Pb3HgS2Se2 (Pmm2)
functional: DFT (PBEsol)
cell volume V (Z = 1): 205.1 Å³

rock-salt YAs (Fm-3m)
functional: DFT (PBEsol)
cell volume V (8 atoms): 189.9 Å³
volume per atom: 23.74 Å³